DFT results

r2SCAN+rVV10 run on Ba24PbTh7S56 (barium lead thorium sulfide) (Amm2, #38) finished: unit cell volume (Z = 2) = 4967 Å³
PET-OMATPES (a learned potential that was trained on r2SCAN), at its own relaxed structure and not DFT's run on rock-salt caesium fluoride finished: unit cell volume = 217.4 Å³, number of atoms in the cell = 8, volume per atom = 27.17 Å³
r2SCAN run on Y3Zr2Sn2Ge (yttrium zirconium tin germanide) (Cmcm, #63) finished: unit cell volume (32 atoms) = 793.6 Å³
r2SCAN+rVV10 run on MoMn3AlAs4 (Pmn21) finished: unit cell volume (72 atoms) = 1259 Å³
PET-OMAD-S (machine-learned potential) run on VMoN2 (vanadium molybdenum nitride) (P-6m2, #187) finished: unit cell volume = 36.49 Å³, number of formula units Z = 1
PET-OMat-S (machine-learned potential) run on Ta2TiVSe8 (tantalum titanium vanadium selenide) (C2/m, #12) finished: unit cell volume = 529.7 Å³, number of atoms in the cell = 24
HSE06 run on Ba5Ca3Cd2 (P1) finished: unit cell volume = 482.9 Å³, number of atoms in the cell = 10
LDA run on Sr2CuCl4I2 (I4/mmm, #139) (remark: doubtful: it relaxed to a cell whose proportions differ from the given one's by over 8%) finished: unit cell volume (Z = 2) = 533.9 Å³, volume per atom = 29.66 Å³
MACE-MPA-0 (machine-learned potential) run on Sc3O (P6322) finished: unit cell volume = 142.1 Å³, number of atoms in the cell = 8, volume per atom = 17.77 Å³
WC run on ZrTi2N3 (zirconium titanium nitride) (C2/m, #12) finished: unit cell volume = 248.0 Å³, number of formula units Z = 4
SevenNet-l3i5 (machine-learned potential) run on Ti2CuPtGa2 intermetallic (P-6m2, #187) finished: unit cell volume (6 atoms) = 91.40 Å³, volume per atom = 15.23 Å³
PBEsol run on ZnNi2V2O8 (zinc nickel vanadium oxide) (Cmce, #64) finished: unit cell volume (52 atoms) = 547.2 Å³, volume per atom = 10.52 Å³
r2SCAN run on Sr4Ta2S9 (strontium tantalum sulfide) (P321, #150) finished: unit cell volume (Z = 3) = 1126 Å³
OFR2 run on Ti3Te (titanium telluride) (Cmcm, #63) finished: unit cell volume = 291.3 Å³, number of formula units Z = 4
PBEsol run on K6Cl5I (Cmmm, #65) finished: unit cell volume = 779.0 Å³, number of atoms in the cell = 24
PET-OMAD-S (machine-learned potential) run on MgB (R-3m) finished: unit cell volume (hexagonal axes) = 149.1 Å³, number of atoms in the cell = 12
MACE-MPA-0 (machine-learned potential) run on Sr2MgReO6 (strontium magnesium rhenium oxide) (Fm-3m, #225) finished: unit cell volume = 510.6 Å³, number of atoms in the cell = 40
r2SCAN+rVV10 run on CsAgHfTeSe2 (Cmcm, #63) finished: unit cell volume = 716.4 Å³, number of atoms in the cell = 24
MACE-MPA-0 (machine-learned potential) run on NiSbO4 (I41md, #109) finished: unit cell volume = 265.6 Å³, number of atoms in the cell = 24
r2SCAN run on YWO4 (yttrium tungsten oxide) (I41/a, #88) finished: unit cell volume (24 atoms) = 299.5 Å³
r2SCAN run on Zr6Zn5In intermetallic (Immm, #71) finished: unit cell volume (24 atoms) = 455.8 Å³, volume per atom = 18.99 Å³
r2SCAN+rVV10 run on Ge5C (P-3m1, #164) finished: unit cell volume = 227.5 Å³, number of formula units Z = 2, volume per atom = 18.96 Å³
PET-OMAD-S (machine-learned potential) run on TlAlPAs (R3m, #160) finished: unit cell volume (hexagonal axes, Z = 3) = 299.0 Å³
MACE-MPA-0+D3(BJ) (machine-learned potential) run on K2SiAsP (Ima2, #46) finished: unit cell volume (Z = 4) = 547.8 Å³